[r2SCAN meta-GGA] GaNi12Fe3 (P4/mmm, No. 123): formation energy from the elements = -0.17 eV per atom
[r2SCAN+rVV10] BaCd2SbP (P3m1): formation energy from the elements = -0.68 eV per atom
[r2SCAN+rVV10] TaZrS4 (C2/m, No. 12): formation energy from the elements = -1.46 eV per atom
[BLYP+D3] Ga2Cu2SeTe3 (Cm, No. 8) (remark: doubtful: it includes the strain energy of another functional's geometry): formation energy from the elements = -0.29 eV per atom
[r2SCAN+U] Co2Hg2SF6 pyrochlore: formation energy from the elements = -1.83 eV per atom
[r2SCAN meta-GGA] Sn2PtPd3La2 (P3m1, No. 156): formation energy from the elements = -0.92 eV per atom
[r2SCAN+rVV10] B2TeS2 (P2_1/m, No. 11): formation energy from the elements = -0.36 eV per atom
[r2SCAN meta-GGA] W2In2O5 (P2_1, No. 4): formation energy from the elements = -1.68 eV per atom
[SevenNet-l3i5 (machine-learned potential)] Zn3Mg3GeO8 (C2/m, No. 12): formation energy from the elements = -1.95 eV per atom
[r2SCAN+rVV10] InPa2Sb3 (P-4m2, No. 115): formation energy from the elements = -0.57 eV per atom
[r2SCAN meta-GGA] Pt9CrTa2 (P4/mmm, No. 123): formation energy from the elements = -0.62 eV per atom
[r2SCAN meta-GGA] MnCrVSe4 (Cm): formation energy from the elements = -0.88 eV per atom